| formula | symmetry | theory | result |
|---|---|---|---|
| RhV3S6 | P-1, #2 | r2SCAN meta-GGA | formation energy relative to the convex hull 40 meV atom⁻¹; cohesive energy per atom 4.76 eV atom⁻¹; electronic DOS g(E_F) 0.06 per eV per atom; Sommerfeld parameter γ from the bare DOS at E_F 1.4 mJ/(mol K²); density ρ 4.45 g/cm3 |
| V3Mo8 | C2/m, #12 | r2SCAN meta-GGA | formation energy relative to the convex hull 3 meV atom⁻¹; cohesive energy per atom 5.48 eV atom⁻¹; electronic DOS g(E_F) 0.51 per eV per atom; Sommerfeld parameter γ from the bare DOS at E_F 13.3 mJ/(mol K²); density ρ 9.31 g/cm3 |
| AgTe2 | Pa-3, #205 | r²SCAN+rVV10 | formation energy relative to the convex hull 10 meV atom⁻¹; cohesive energy per atom 2.76 eV atom⁻¹; electronic DOS g(E_F) 0.59 per eV per atom; Sommerfeld parameter γ from the bare DOS at E_F 4.14 mJ/(mol K²); density ρ 7.15 g/cm3; ΔE_f with SOC -0.032 eV atom⁻¹ |
| Fe6Ni5Zn | Cmmm, #65 | r2SCAN meta-GGA | formation energy relative to the convex hull 35 meV atom⁻¹; cohesive energy per atom 4.48 eV atom⁻¹; electronic DOS g(E_F) 0.60 per eV per atom; Sommerfeld parameter γ from the bare DOS at E_F 17.0 mJ/(mol K²); density ρ 8.43 g/cm3 |
| CuPaSe3 | Cmcm, #63 | r2SCAN meta-GGA | formation energy relative to the convex hull 0.0 meV atom⁻¹; cohesive energy per atom 4.70 eV atom⁻¹; electronic DOS g(E_F) 0.06 per eV per atom; Sommerfeld parameter γ from the bare DOS at E_F 0.70 mJ/(mol K²); density ρ 7.62 g/cm3; ΔE_f with SOC -1.142 eV atom⁻¹ |
| KEu2F8 | C2/m | r2SCAN meta-GGA | formation energy relative to the convex hull 12 meV atom⁻¹; cohesive energy per atom 4.58 eV atom⁻¹; electronic DOS g(E_F) 0.82 per eV per atom; Sommerfeld parameter γ from the bare DOS at E_F 21.2 mJ/(mol K²); density ρ 5.16 g/cm3 |
| TmCo3B2 | P6/mmm, #191 | r2SCAN meta-GGA | formation energy relative to the convex hull 8 meV atom⁻¹; electronic DOS g(E_F) 0.34 per eV per atom; Sommerfeld parameter γ from the bare DOS at E_F 4.80 mJ/(mol K²); density ρ 9.69 g/cm3; M_tot (excl. 4f) 0.27 μB per formula unit |
| MgNbRu2 | P4/mmm | r2SCAN meta-GGA | formation energy relative to the convex hull 54 meV atom⁻¹; cohesive energy per atom 5.44 eV atom⁻¹; electronic DOS g(E_F) 0.55 per eV per atom; Sommerfeld parameter γ from the bare DOS at E_F 5.16 mJ/(mol K²); density ρ 8.79 g/cm3 |
| NbCoZn | P-62m, #189 | r2SCAN meta-GGA | formation energy relative to the convex hull 106 meV atom⁻¹; cohesive energy per atom 4.29 eV atom⁻¹; electronic DOS g(E_F) 0.42 per eV per atom; Sommerfeld parameter γ from the bare DOS at E_F 3.00 mJ/(mol K²); density ρ 8.65 g/cm3 |
| Sc5IrIn4 | P4/mmm, #123 | r2SCAN meta-GGA | formation energy relative to the convex hull 4 meV atom⁻¹; cohesive energy per atom 4.35 eV atom⁻¹; electronic DOS g(E_F) 0.45 per eV per atom; Sommerfeld parameter γ from the bare DOS at E_F 10.6 mJ/(mol K²); density ρ 6.87 g/cm3; ΔE_f with SOC -0.667 eV atom⁻¹ |
| Y3ScGe2C | Immm, #71 | r2SCAN meta-GGA | formation energy relative to the convex hull 33 meV atom⁻¹; cohesive energy per atom 5.43 eV atom⁻¹; electronic DOS g(E_F) 0.07 per eV per atom; Sommerfeld parameter γ from the bare DOS at E_F 1.12 mJ/(mol K²); density ρ 4.99 g/cm3 |
| Cs5Ce2Cl12 | C2/m | r²SCAN+U | formation energy relative to the convex hull 71 meV atom⁻¹; electronic DOS g(E_F) 0.59 per eV per atom; Sommerfeld parameter γ from the bare DOS at E_F 26.4 mJ/(mol K²); density ρ 3.30 g/cm3 |
| Zr2Rh12Si7 | P-3, #147 | r2SCAN meta-GGA | formation energy relative to the convex hull 5 meV atom⁻¹; cohesive energy per atom 6.16 eV atom⁻¹; electronic DOS g(E_F) 0.19 per eV per atom; Sommerfeld parameter γ from the bare DOS at E_F 9.5 mJ/(mol K²); density ρ 8.89 g/cm3 |
| Nb4W3Mn | P4/mmm, #123 | r2SCAN meta-GGA | formation energy relative to the convex hull 54 meV atom⁻¹; cohesive energy per atom 6.60 eV atom⁻¹; electronic DOS g(E_F) 0.65 per eV per atom; Sommerfeld parameter γ from the bare DOS at E_F 12.32 mJ/(mol K²); density ρ 12.31 g/cm3; ΔE_f with SOC 0.013 eV atom⁻¹ |
| Ca4Pd4Sn3 | C2/c, #15 | r2SCAN meta-GGA | formation energy relative to the convex hull 0.0 meV atom⁻¹; cohesive energy per atom 3.97 eV atom⁻¹; electronic DOS g(E_F) 0.37 per eV per atom; Sommerfeld parameter γ from the bare DOS at E_F 9.6 mJ/(mol K²); density ρ 6.13 g/cm3; ΔE_f with SOC -0.831 eV atom⁻¹ |
| Ba2Zn7Ga | P-4m2, #115 | r2SCAN meta-GGA | formation energy relative to the convex hull 73 meV atom⁻¹; cohesive energy per atom 1.96 eV atom⁻¹; electronic DOS g(E_F) 0.66 per eV per atom; Sommerfeld parameter γ from the bare DOS at E_F 15.6 mJ/(mol K²); density ρ 6.06 g/cm3 |